Simulation summary

Calculations on Rh8Ni6SnGe [Cmmm] with PBEsol+DMFT yield an electronic heat capacity coefficient γ of 80.64 mJ/(mol K²).
With PBEsol+DMFT, we obtain for RhNi$_5$Cu$_4$ [P4/mmm] an electronic heat capacity coefficient γ of 48.23 mJ/(mol K²).
Calculations on the (110) facet of Hf$_2$FeCu [Fm$\bar{3}$m] (film thickness 8.9 Å) with PBEsol+DMFT yield an electronic heat capacity coefficient γ of 10.116 mJ/(mol K²).
With DFT (r2SCAN), we obtain for KTl$_4$F$_{12}$ [Im$\bar{3}$] an energy above hull of 74 meV/atom, a cohesive energy of 3.26 eV/atom, a states at Fermi level of 0.07 per eV per atom, an unenhanced Sommerfeld coefficient of 2.7 mJ/(mol K²), a density of 5.46 g/cm³ and a formation energy with spin-orbit coupling of -2.061 eV/atom.
Calculations on La$_3$AlGe [Fmmm] with DFT (r2SCAN) yield an energy above hull of 44 meV/atom, a cohesive energy of 4.46 eV/atom, a states at Fermi level of 0.55 per eV per atom, an unenhanced Sommerfeld coefficient of 6.50 mJ/(mol K²) and a density of 5.99 g/cm³.
Calculations on Ti$_6$O [P$\bar{3}$1m] (-2% biaxial strain parallel to (11$\bar{2}$0)) with PBEsol+DMFT yield an electronic heat capacity coefficient γ of 14.882 mJ/(mol K²).
With r²SCAN, harmonic, at constant volume, we obtain for Sc$_{17}$B$_{36}$Sb [R$\bar{3}$m] a harmonic heat capacity at 298 K by r2SCAN of 869 J/(mol K).
Calculations on La$_2$Co$_2$Si$_2$C [C2/m] with DFT (r2SCAN) yield an energy above hull of 9 meV/atom, a cohesive energy of 5.46 eV/atom, a states at Fermi level of 0.50 per eV per atom, an unenhanced Sommerfeld coefficient of 8.19 mJ/(mol K²) and a density of 6.21 g/cm³.
Calculations on Pd$_2$Ge [Pnma] with DFT (r2SCAN) yield an energy above hull of 11 meV/atom, a cohesive energy of 4.54 eV/atom, a states at Fermi level of 0.19 per eV per atom, an unenhanced Sommerfeld coefficient of 1.38 mJ/(mol K²) and a density of 10.41 g/cm³. Experiment gives Pd2Ge (Fe2P type, P-62m) a density of 10.69 g/cm³ (X-ray density).
With DFT (r2SCAN), we obtain for lithium ditungstate (Li$_2$W$_2$O$_7$) [P$\bar{1}$] a vibrational entropy (50 K) of 16 J/(mol K), a vibrational entropy (100 K) of 52 J/(mol K), a vibrational entropy (200 K) of 132 J/(mol K), a vibrational entropy (298 K) of 202 J/(mol K), a vibrational entropy (600 K) of 361 J/(mol K) and a vibrational entropy (1000 K) of 492 J/(mol K).
Calculations on BaCu2InS4 [I-42m] with DFT (r2SCAN) yield an energy above hull of 81 meV/atom, a cohesive energy of 3.94 eV/atom, a states at Fermi level of 0.35 per eV per atom, an unenhanced Sommerfeld coefficient of 6.56 mJ/(mol K²) and a density of 4.71 g/cm³.
Calculations on Sr$_2$Pd$_3$PtGa$_4$ [P$\bar{4}$m2] with DFT (r2SCAN) yield an energy above hull of 32 meV/atom, a cohesive energy of 4.08 eV/atom, a states at Fermi level of 0.49 per eV per atom, an unenhanced Sommerfeld coefficient of 11.6 mJ/(mol K²), a density of 8.08 g/cm³ and a formation energy with spin-orbit coupling of -0.781 eV/atom.